{"compound": "tetragonal Ba2S3", "space_group": "I41md", "method": "a photodiode's simulation (drift-diffusion, with HSE06's gap and carriers and r2SCAN+rVV10's spectrum)", "bandwidth-efficiency product (BEP) [GHz]": 0.00}